Calculated properties

Fe₂Ni₅Pd₅ (#25), Pmm2 chemical order, 38% hetero-pairs
functional: GGA-PBEsol
magnetization M: 0.9 μ_B/atom

Ca2Bi2Se5 (P-3m1), Ca vacancy
functional: r2SCAN+rVV10 with HSE06 band edges
trap level Et − Ev (0/−): 0.01 eV
trap depth Ec − Et (0/−): 1.43 eV
trap level Et − Ev (−/2−): 0.05 eV
trap depth Ec − Et (−/2−): 1.39 eV

Na3NpSb2Se6 (C2/m)
functional: HSE
calculated Eg (direct): 2.02 eV

Cu₂InSbO₆ (#146)
functional: PET-OMat-S (machine-learned potential)
remark: without LO-TO splitting
highest Γ-point phonon frequency: 617 cm⁻¹

ScIrSb (F-43m)
functional: r²SCAN
orbital-resolved DOS at EF for Sc 3d (eV⁻¹ per Sc atom): 0.90
orbital-resolved DOS at EF for Ir 5d (eV⁻¹ per Ir atom): 0.67
orbital-resolved DOS at EF for Sb 5s (eV⁻¹ per Sb atom): 0.024
orbital-resolved DOS at EF for Sb 5p (eV⁻¹ per Sb atom): 0.65

hexagonal Cd(OH)₂
functional: r2SCAN+rVV10 and r2SCAN
ν of the strongest IR band: 424 cm⁻¹
IIR of the strongest band: 833 km/mol
infrared intensity sum: 1779 km/mol
largest ωLO among the polar modes: 3776 cm⁻¹

V₄Au₂CN (#164)
functional: r²SCAN
orbital-resolved DOS at EF for V 3d (eV⁻¹ per V atom): 0.92
orbital-resolved DOS at EF for Au 5d (eV⁻¹ per Au atom): 0.20
orbital-resolved DOS at EF for C 2p (eV⁻¹ per C atom): 0.048
orbital-resolved DOS at EF for N 2p (eV⁻¹ per N atom): 0.083

Zr₄AuZnC₂ (#187)
functional: r²SCAN
principal EFG component Vzz at the Zn site: -12.0 ×10²¹ V/m²
EFG asymmetry parameter η at the Zn site: 0.00
Zn quadrupolar coupling constant CQ (absolute value): 35.5 MHz
highest nuclear quadrupole resonance frequency of zinc: 10.6 MHz
EFG asymmetry parameter η at the C site: 0.00

WCuAl2 (Cmmm)
functional: r²SCAN
remark: metallic, and in good metals electrons carry most of the heat
ratio of bulk to shear moduli (K/G): 2.35
P-wave velocity VP: 5.52 km/s
transverse acoustic velocity: 2.88 km/s
average sound speed v_avg: 3.22 km/s
θ_Debye: 394 K
κL,min: 1.1 W/(m·K)

Zn₂GaNO₂ (#36)
functional: r²SCAN
lowest optical phonon frequency at Γ (imaginary shown as negative): 106.4 cm⁻¹

Ni₂IrSe₄ (#74)
functional: r²SCAN
mean atoms-in-molecules (AIM) charge on Ni: 0.47 e
mean atoms-in-molecules (AIM) charge on Ir: 0.27 e
mean atoms-in-molecules (AIM) charge on Se: -0.30 e

Ru₂Si₃ (#60), (100) facet, top layer Si, then Si and Ru, from the bulk band edges
functional: r²SCAN
surface electron affinity χ: 4.4 eV